First-principles data

K3AgF7 (Cm) by r2SCAN -> V$_{zz}$(Ag) -16.0 ×10²¹ V/m², Ag quadrupolar asymmetry parameter η$_Q$ 0.02
tetragonal NbCuSi (P4/nmm) by r2SCAN -> V$_{zz}$(Nb) -1.57 ×10²¹ V/m², Nb quadrupolar asymmetry parameter η$_Q$ 0.00, magnitude of the Nb quadrupole coupling constant 12.1 MHz, highest nuclear quadrupole resonance frequency of niobium 2.02 MHz, V$_{zz}$(Cu) 0.34 ×10²¹ V/m², Cu quadrupolar asymmetry parameter η$_Q$ 0.00
Mg4GeSi (R-3m) by r2SCAN -> V$_{zz}$(Ge) 0.32 ×10²¹ V/m², Ge quadrupolar asymmetry parameter η$_Q$ 0.00, magnitude of the Ge quadrupole coupling constant 1.52 MHz, highest nuclear quadrupole resonance frequency of germanium 0.253 MHz, V$_{zz}$(Si) -0.13 ×10²¹ V/m², Si quadrupolar asymmetry parameter η$_Q$ 0.00
KNa2BiCl6 (R3) by r²SCAN+rVV10 -> V$_{zz}$(K) 0.77 ×10²¹ V/m², K quadrupolar asymmetry parameter η$_Q$ 0.00, magnitude of the K quadrupole coupling constant 1.12 MHz, highest nuclear quadrupole resonance frequency of potassium 0.559 MHz, V$_{zz}$(Bi) -2.54 ×10²¹ V/m², Bi quadrupolar asymmetry parameter η$_Q$ 0.00